Calculations on a dilute O solute in Sc2MgN [P63/mmc] with r²SCAN yield a heat of solution of O on N's site of -6.31 eV, a heat of solution of O on N's site at saturation of 0.70 eV and a change of volume by one atom of O on N's site of -2.9 Å³.
Calculations on Rb3TlBr4 [I4/mmm] with r2SCAN+rVV10 yield an electron density of states mass of 1.3 m_e, an effective density of conduction states at 300 K of 3.6e+19 per cm³, a distance to the next conduction band of 0.00 eV, a hole mass of 0.71 m_e, a hole density of states mass of 1.6 m_e and an effective density of valence states at 300 K of 4.9e+19 per cm³.